First-principles data

compound	space group	case	theory	remark	result
MoGaB	Cmcm	-	r2SCAN meta-GGA	-	mean Bader charge (Mo) 0.59 e; mean Bader charge (Ga) 0.06 e; mean Bader charge (B) -0.65 e
ZrTi2O6	P1	-	r2SCAN meta-GGA	-	electronic permittivity 5.91; lowest optical vibration at Γ 65 cm⁻¹; highest vibration at Γ, with the longitudinal shift 830 cm⁻¹; mean frequency of the polar vibrations 148 cm⁻¹
BaAsO2Cl	Cmcm	-	r2SCAN meta-GGA	-	formation energy -2.19 eV/atom
Ba3Mg2Cu2Bi4	P-3m1	-	PBE0	-	calculated band gap 1.07 eV
Ti2GeSi	Amm2	neutral Si vacancy, Si-rich	r2SCAN meta-GGA	-	formation energy 2.20 eV
CrN(100) [Fm-3m] grown on CoCr2O4(100) [Fd-3m]	-	-	r2SCAN+rVV10 with HSE06 band edges	-	valence offset (film less substrate) 0.972 eV; conduction offset (film less substrate) -1.26 eV
Hg2(AsO4)F	C2/c	fluorine self-interstitial (F_{i}), in equilibrium with the phases into which the crystal would decompose	r2SCAN with HSE06 band edges	further charges may be stable	formation energy with Fermi level at valence band top (charge 0) 1.95 eV; formation energy with Fermi level at valence band top (charge -1) 2.53 eV
Nb2Co3Zn2	R-3m	(0001) surface, 12.6 Å film	r2SCAN+rVV10	-	work function 4.74 eV
ordered CdS0.5Te0.5	Cm	-	DFT-LDA	doubtful: it relaxed to a cell whose proportions differ from the given one's by over 8%	density of states within about 0.2 eV of the Fermi level 0.272 states/eV per atom; mean Fermi velocity 5.362 10⁵ m/s
LaCr2Th2N6	I4/mmm	-	DFT (PBEsol)	-	shear modulus 112 GPa; Young's modulus 285 GPa
Sr3ScIrO6	R-3c	-	HSE06 hybrid DFT	-	calculated band gap 3.92 eV
C28H18P6	P-1	-	rVV10	doubtful: it relaxed to a cell whose proportions differ from the given one's by over 8%	lowest optical phonon at the zone centre (negative if imaginary) 36.44 cm⁻¹